| Crystal | Symmetry | Functional | Result |
|---|---|---|---|
| tetragonal ordered Mg<sub>0.5</sub>Hg<sub>0.5</sub>S | P-4m2, tetragonal | PET-OMAD-S (machine-learned potential) | volume of the conventional unit cell 95.20 Å³; number of atoms in the cell 4 |
| orthorhombic CsGaOSe | Pmm2, orthorhombic | MACE-MPA-0 (machine-learned potential) | conventional cell volume 104.7 Å³; number of atoms in the cell 4 |
| tetragonal copper indium aluminum telluride Cu<sub>2</sub>InAlTe<sub>4</sub> | I-42m, tetragonal | r2SCAN+rVV10 | cell volume 453.9 Å³; number of formula units Z 2; volume per atom 28.37 Å³ |
| Ba3TiS4O | R3m | PBEsol+U | unit cell volume (hexagonal axes) 770.2 Å³; number of atoms in the cell 27; volume per atom 28.53 Å³ |
| tetragonal Ba<sub>2</sub>O<sub>10</sub>Rh<sub>2</sub>Sc<sub>4</sub>Si<sub>2</sub>Sr<sub>3</sub> | I4/mmm, tetragonal | PBEsol | unit cell volume (Z = 2) 704.7 Å³ |
| cubic nickel indium carbide Ni<sub>3</sub>InC | Pm-3m, cubic | r²SCAN | unit-cell volume (Z = 1) 56.50 Å³ |
| orthorhombic calcium indium oxide Ca<sub>3</sub>In<sub>2</sub>O<sub>6</sub> | Pmc2<sub>1</sub>, orthorhombic | r²SCAN | conventional cell volume 584.3 Å³; number of formula units Z 4; volume per atom 13.28 Å³ |
| Ca2Pt | Fm-3m | r2SCAN+rVV10 | unit cell volume 329.0 Å³; number of atoms in the cell 12 |
| Ni5Be4B | P4/m | r²SCAN | unit-cell volume (Z = 1) 84.90 Å³ |
| tetragonal As<sub>2</sub>Ga<sub>4</sub>SeSn | I-42m, tetragonal | vdW-DF-cx | volume of the unit cell 397.5 Å³; number of formula units Z 2; volume per atom 24.84 Å³ |
| monoclinic BiCu<sub>2</sub>S<sub>4</sub>Sb | P2<sub>1</sub>/c, monoclinic | r2SCAN+rVV10 | volume of the conventional unit cell 674.2 Å³; number of formula units Z 4; volume per atom 21.07 Å³ |
| rhombohedral zinc vanadium oxide ZnVO<sub>3</sub> | R-3, rhombohedral | PBEsol | cell volume V (hexagonal axes, 60 atoms) 596.3 Å³; volume per atom 9.938 Å³ |
| rhombohedral BCs<sub>2</sub>N<sub>2</sub>O<sub>4</sub>Y<sub>3</sub> | R-3m, rhombohedral | r2SCAN0 | unit cell volume (hexagonal axes, Z = 3) 606.6 Å³ |
| monoclinic barium zinc nitride Ba<sub>3</sub>ZnN | C2/m, monoclinic | r2SCAN+rVV10 | cell volume V (20 atoms) 687.4 Å³ |
| tetragonal lithium silver molybdenum oxide LiAgMoO<sub>4</sub> | I-4, tetragonal | LDA | conventional cell volume 203.2 Å³; number of formula units Z 2; volume per atom 14.52 Å³ |
| zinc selenide ZnSe | - | LDA | unit-cell volume (8 atoms) 172.7 Å³ |
| monoclinic AgCdCuS<sub>2</sub>SiTe<sub>2</sub> | C2, monoclinic | HSE06 | unit cell volume (Z = 2) 403.0 Å³; volume per atom 25.18 Å³ |
| β-Ti | - | PBE | cell volume 34.56 Å³; number of atoms in the cell 2; volume per atom 17.28 Å³ |
| tetragonal scandium indium sulfide Sc<sub>8</sub>InS<sub>4</sub> | I4/m, tetragonal | r²SCAN | cell volume (Z = 2) 537.7 Å³ |
| AgAlSeSO8 | Cm | r²SCAN | volume of the unit cell 298.7 Å³; number of atoms in the cell 24 |
| tetragonal silver copper aluminum sulfide AgCuAl<sub>2</sub>S<sub>4</sub> | I-42m, tetragonal | HSE06 | conventional cell volume (16 atoms) 319.0 Å³ |
| tetragonal intermetallic SrTiCu | P4/nmm, tetragonal | r²SCAN | cell volume 1347 Å³; number of formula units Z 16; volume per atom 28.07 Å³ |
| Li3AlS3 | P1 | r2SCAN+rVV10 | unit cell volume (14 atoms) 252.7 Å³; volume per atom 18.05 Å³ |
| Ti2IrNiSi2 | Pmn21 | r²SCAN | volume of the unit cell (12 atoms) 165.6 Å³ |